- CuCo$_{2}$S$_{4}$ (copper cobalt sulfide) [Fd$\bar{3}$m]: r²SCAN T$_{c}$ (μ* = 0.10) 3.4 K, T$_{c}$ (μ* = 0.16) 1.1 K
- LaCoCuGe2 [I-4m2]: r²SCAN compression modulus 103 GPa
- Zn$_{4}$Se$_{3}$S [P$\bar{4}$3m], F-for-Se substitution: r²SCAN with HSE06 band edges charge-state transition level (+1/-1) referenced to the VBM 2.01 eV, charge-state transition level (+1/-1) under the CBM 0.57 eV
- Ga$_{12}$PoS$_{11}$ [P321]: HSE06+D3 computed electronic band gap 1.90 eV
- TaVIr$_{2}$ [I4/mmm]: v2-sregTM D(E) averaged from about 0.4 eV below to about 0.4 eV above E$_{F}$ 0.963 states/eV per atom
- Ca$_{2}$CrN$_{3}$ [C2/c]: r²SCAN elastic stiffness constant C$_{11}$ 160 GPa, elastic stiffness constant C$_{12}$ 45.2 GPa, elastic stiffness constant C$_{13}$ 70.3 GPa, elastic stiffness constant C$_{22}$ 208 GPa, elastic stiffness constant C$_{23}$ 52.1 GPa, elastic stiffness constant C$_{33}$ 212 GPa
- CoRuP [Pnma]: r²SCAN magnetisation μ$_{0M}$ 0.55 T, spin polarization at the Fermi level -54 %
- BiCoO(PO$_{4}$) [P2$_{1}$/c]: r²SCAN+U mean Bi Bader volume 19.1 Å³, mean Co Bader volume 9.6 Å³, mean P Bader volume 2.8 Å³, mean O Bader volume 14.2 Å³